DFT results

## CsCl-type PtMn
DFT-PBEsol results
remark: not the ground state
volume of the unit cell (2 atoms): 29.09 Å³